First-principles data

Crystal  Space group  Theory  Unit cell volume [Å³]  Number of formula units Z  Volume per atom [Å³]
Mo2SSe3  P-3m1  SevenNet-l3i5+D3(BJ) (machine-learned potential)  233.2  2  19.43